r2SCAN meta-GGA gives orthorhombic NbGeO$_4$ (No. 65) (+1% biaxial strain parallel to (001)) a longest Nb–X distance (X = first-shell neighbor) of 2.059 angstrom and a perpendicular strain ε$_⊥$ along the (001) normal of -0.744 %.